First-principles data

Calculations on Cu2Se3 [P21/m, #11] with HSE06+D3 yield a density of 5.63 g/cm³. With r2SCAN+rVV10, we obtain for AgHf2Se4 [P63/mmc, #194] a density of 8.07 g/cm³, an energy above competing phases of 147 meV/atom, a cohesive energy of 5.08 eV/atom and a states at Fermi level of 0.35 per eV per atom. With r²SCAN, we obtain for Tm3Lu [P63/mmc, #194] a density of 9.33 g/cm³ and a states at Fermi level of 0.84 per eV per atom. Calculations on Ti21W2O48 [Pmm2] with r²SCAN yield a density of 4.69 g/cm³, an energy above competing phases of 51 meV/atom and a cohesive energy of 6.69 eV/atom. With r2SCAN+rVV10, we obtain for CsKHgGe [Pnma, #62] a density of 5.10 g/cm³, an energy above competing phases of 42 meV/atom and a cohesive energy of 1.87 eV/atom. With r²SCAN, we obtain for Pt6GaSb [Fm-3m, #225] a density of 17.95 g/cm³, a mean distance to the nearest neighbour of 2.814 Å, a lattice constant a of 7.958 Å and a mean distance from the Ga site to its 12 nearest neighbours of 2.814 Å. Calculations on Co3GaGe2 [P6/mmm, #191] with r²SCAN yield a density of 7.90 g/cm³, an energy above competing phases of 10 meV/atom, a cohesive energy of 4.25 eV/atom and a states at Fermi level of 0.34 per eV per atom. With r²SCAN, we obtain for CaAlF5 [P21/c] a density of 2.99 g/cm³, an energy above competing phases of 7 meV/atom and a cohesive energy of 5.46 eV/atom. Calculations on Li8LuScTi4Te13 [P3m1, #156] with r²SCAN yield a density of 5.26 g/cm³, an energy above competing phases of 50 meV/atom, a cohesive energy of 3.65 eV/atom and a states at Fermi level of 0.24 per eV per atom. Calculations on amorphous Fe60Co28Zr12 with r²SCAN (remark: a learned potential made the glass) yield a density of 7.81 g/cm³. With r²SCAN, we obtain for Sc11Ge10 [I4/mmm, #139] a density of 5.02 g/cm³, an energy above competing phases of 17 meV/atom, a cohesive energy of 4.85 eV/atom and a states at Fermi level of 0.51 per eV per atom. Calculations on MgPtF6 [R-3, #148] with r²SCAN yield a density of 5.65 g/cm³, an energy above competing phases of -85 meV/atom and a cohesive energy of 4.01 eV/atom. With r2SCAN+rVV10, we obtain for amorphous 86Ta2O5-14Nb2O5 (mol%) (remark: a learned potential made the glass) a density of 7.03 g/cm³. Calculations on PtSb2 [Pnnm] with r2SCAN+rVV10 yield a density of 10.31 g/cm³, a cohesive energy of 4.42 eV/atom and a states at Fermi level of 0.168 per eV per atom. Experimentally, PtSb2 (geversite, Pa-3) has a density of 10.91 g/cm³ (from X-ray cell). Calculations on SnMoO3 [R3m, #160] with r2SCAN+rVV10 yield a density of 6.16 g/cm³, an energy above competing phases of 167 meV/atom, a cohesive energy of 5.32 eV/atom and a states at Fermi level of 0.31 per eV per atom. With r²SCAN, we obtain for LaCu3O4 [Pm-3n] a density of 6.89 g/cm³, an energy above competing phases of 65 meV/atom, a cohesive energy of 4.95 eV/atom and a states at Fermi level of 0.34 per eV per atom. Calculations on Ag2ZnRuO4 [P2/m] with r²SCAN yield a density of 7.26 g/cm³, an energy above competing phases of 7 meV/atom and a cohesive energy of 4.02 eV/atom. With r²SCAN, we obtain for V4SiSb2 [I4/mcm, #140] a density of 6.66 g/cm³, an energy above competing phases of 8 meV/atom, a cohesive energy of 4.46 eV/atom and a states at Fermi level of 0.63 per eV per atom. With r²SCAN, we obtain for Eu3Si6O9N4 [P3, #143] a density of 4.79 g/cm³, an energy above competing phases of 12 meV/atom and a cohesive energy of 6.19 eV/atom. Calculations on TmNiGe3 [Cmmm, #65] with r2SCAN+rVV10 yield a density of 8.58 g/cm³, an energy above competing phases of -9 meV/atom and a states at Fermi level of 0.24 per eV per atom. With r²SCAN, we obtain for Sc3Ni2Cu [P-3m1, #164] a density of 5.456 g/cm³, a mean distance to the nearest neighbour of 2.720 Å, a lattice constant a of 4.490 Å, a lattice constant c of 11.01 Å and a mean distance from the Ni site to its first shell of neighbours of 2.863 Å. With r2SCAN+rVV10, we obtain for amorphous 73.4SiO2-22.8Al2O3-3.8B2O3 (mol%) (remark: a learned potential made the glass) a density of 2.414 g/cm³, a Young's modulus of 79.202 GPa, a mean coordination of the cations of 4.041, a mean bond length of 1.670 Å and a formation energy of -2.983 eV/atom. Calculations on amorphous 50SiO2-22GeO2-22TiO2-6BaO (mol%) with r2SCAN+rVV10 (remark: a learned potential made the glass) yield a density of 3.025 g/cm³, a Young's modulus of 56.657 GPa, a mean coordination of the cations of 4.412, a mean bond length of 1.836 Å and a formation energy of -2.771 eV/atom. With r²SCAN, we obtain for Sc2TiO5 [Cmcm] a density of 3.62 g/cm³, an energy above competing phases of 8 meV/atom and a cohesive energy of 7.01 eV/atom.